Co5Al4Ge2 (space group P-3m1)
functional: r²SCAN
average volume per atom: 12.1 Å^3/atom

Pb2VF8 (space group C2/m)
functional: r²SCAN+U
average volume per atom: 15.8 Å^3/atom

Sc11Rh4In9 (space group Cmmm)
functional: r²SCAN+rVV10
average volume per atom: 20.4 Å^3/atom

Sn2VSSe5 (space group P3m1)
functional: rev-vdW-DF2
average volume per atom: 23.7 Å^3/atom

Ra2LaMoO6 (space group Fm-3m), -1.5% biaxial strain in the (001) plane
functional: r²SCAN+SOC
average volume per atom: 16.1 Å^3/atom

Hf2IrAl3 (space group P63/mmc)
functional: r²SCAN
average volume per atom: 16.6 Å^3/atom

Co3CuN (space group Pm-3m)
functional: r²SCAN
average volume per atom: 10.3 Å^3/atom

Ba4AgTe3 (space group Pmmm)
functional: r²SCAN+rVV10
average volume per atom: 42.4 Å^3/atom

ZrAl5C4 (space group P3m1)
functional: HSE06
average volume per atom: 12.6 Å^3/atom

IrCu3 (space group P63/mmc)
functional: HSEsol
average volume per atom: 12.1 Å^3/atom

Hf4Zr3Ti3Rh2 (space group R-3m), 1 + 1 superlattice
functional: PBEsol
average volume per atom: 18.9 Å^3/atom

Sc6CoNi (space group Cmmm)
functional: PBEsol
average volume per atom: 19.4 Å^3/atom